Computed values

When TeO3 (R-3c) is calculated with GGA-PBE, the volume of the conventional unit cell (hexagonal axes) is 292.2 Å³ and the number of formula units Z is 6. When the nickel oxide Ni3O4 (C2/m, #12) is calculated with r2SCAN+U, the volume of the conventional unit cell is 273.6 Å³ and the number of formula units Z is 4. We ran r2SCAN meta-GGA on the barium platinum gallium boride Ba2Pt6GaB (R-3m, #166) and found that its volume of the conventional unit cell (hexagonal axes, 30 atoms) is 583.5 Å³. When intermetallic YbNiSn (Pnma, #62) is calculated with r2SCAN meta-GGA, the volume of the conventional unit cell is 240.4 Å³ and the number of formula units Z is 4. We ran GGA-PBEsol on La4Pt2Cu5Ag (Fmm2) and found that its volume of the conventional unit cell is 1004 Å³, its number of formula units Z is 4 and its volume per atom is 20.92 Å³. When the zirconium tungsten molybdenum nitride Zr2WMoN4 (Cm, #8) is calculated with PET-OMAD-S (machine-learned potential), the volume of the conventional unit cell is 175.0 Å³ and the number of formula units Z is 2. When the barium calcium hafnium selenide Ba3CaHf2Se8 (P-3m1, #164) is calculated with HSE06 hybrid DFT, the volume of the conventional unit cell is 470.2 Å³ and the number of formula units Z is 1. When the thorium iridium boride ThIr2B2 (I4/mmm, #139) is calculated with r2SCAN meta-GGA, the volume of the conventional unit cell (10 atoms) is 149.4 Å³. When Na4Ge2Te5 (P-1) is calculated with r2SCAN+rVV10, the volume of the conventional unit cell is 671.0 Å³ and the number of formula units Z is 2. We ran r2SCAN meta-GGA on CuPN2 (I-42d) and found that its volume of the conventional unit cell is 152.6 Å³ and its number of atoms in the cell is 16. When the cesium potassium tungsten bromide CsKWBr6 (F-43m, #216) is calculated with PET-OMat-S (machine-learned potential), the volume of the conventional unit cell (36 atoms) is 1291 Å³. When the cobalt platinum silicide CoPtSi4 (P4/mmm, #123) is calculated with r2SCAN meta-GGA, the volume of the conventional unit cell is 84.49 Å³ and the number of atoms in the cell is 6. When LiTl2AgSe4 (I-4) is calculated with r2SCAN+rVV10, the volume of the conventional unit cell (16 atoms) is 443.8 Å³. We ran PET-OMAD-S (machine-learned potential) on zinc-blende ZnS and found that its volume of the conventional unit cell is 153.8 Å³ and its number of formula units Z is 4. We ran r2SCAN+SOC on Ru3Pt3GeSi2 (P-62m, #189) and found that its volume of the conventional unit cell (9 atoms) is 128.7 Å³. When the copper zinc telluride CuZn3Te4 (P-43m, #215) is calculated with PET-OMat-S (machine-learned potential), the volume of the conventional unit cell is 227.0 Å³ and the number of formula units Z is 1. When the magnesium iridium arsenide MgIrAs2 (R3m, #160) is calculated with rev-vdW-DF2, the volume of the conventional unit cell (hexagonal axes) is 283.8 Å³ and the number of atoms in the cell is 12. When Hf5ZrC2N4 (C2/m, #12) is calculated with GGA-PBEsol, the volume of the conventional unit cell is 283.3 Å³ and the number of atoms in the cell is 24. We ran r2SCAN meta-GGA on the sodium zinc scandium sulfide NaZn3ScS5 (P-3m1, #164) and found that its volume of the conventional unit cell (20 atoms) is 397.0 Å³. When the cesium lanthanum bismuth sulfide Cs2LaBiS4 (P2/m, #10) is calculated with GGA-PBEsol, the volume of the conventional unit cell (8 atoms) is 244.5 Å³. When ZrSSe (P21/m, #11) is calculated with optB88-vdW, the volume of the conventional unit cell is 147.9 Å³ and the number of atoms in the cell is 6. When the lead hafnium titanium oxide Pb2HfTiO6 (Fm-3m, #225) is calculated with GGA-PBE, the volume of the conventional unit cell is 537.5 Å³ and the number of formula units Z is 4. When the sodium vanadium chloride Na3VCl6 (P63/mcm, #193) is calculated with r2SCAN+rVV10, the volume of the conventional unit cell (20 atoms) is 524.4 Å³. We ran rVV10 on the magnesium thallium selenide MgTl2Se4 (R-3m, #166) and found that its volume of the conventional unit cell (hexagonal axes) is 618.9 Å³ and its number of atoms in the cell is 21. When hexagonal close-packed Ir is calculated with GGA-PBE, the volume of the conventional unit cell (2 atoms) is 28.98 Å³ and the volume per atom is 14.49 Å³. When the lithium bismuth oxide LiBiO2 (Cc, #9) is calculated with rev-vdW-DF2, the volume of the conventional unit cell (16 atoms) is 229.4 Å³. We ran r2SCAN+rVV10 on C39H32CuIOP2 (P1, #1) and found that its volume of the conventional unit cell (76 atoms) is 784.3 Å³. We ran MACE-MPA-0+D3(BJ) (machine-learned potential) on In3Al3Sb2P2As2 (Cm) and found that its volume of the conventional unit cell (24 atoms) is 627.6 Å³ and its volume per atom is 26.15 Å³. We ran r2SCAN meta-GGA on intermetallic Pd2In3 (P4/mbm, #127) and found that its volume of the conventional unit cell is 193.5 Å³, its number of atoms in the cell is 10 and its volume per atom is 19.35 Å³. We ran r2SCAN+rVV10 on the lead germanide Pb3Ge7 (R3m, #160) and found that its volume of the conventional unit cell (hexagonal axes, 30 atoms) is 814.2 Å³. When Ca6Pt5Ag (Cmmm) is calculated with r2SCAN meta-GGA, the volume of the conventional unit cell is 513.2 Å³ and the number of atoms in the cell is 24. We ran r2SCAN+U on the iron aluminum oxide FeAlO3 (R-3, #148) and found that its volume of the conventional unit cell (hexagonal axes, Z = 6) is 281.4 Å³.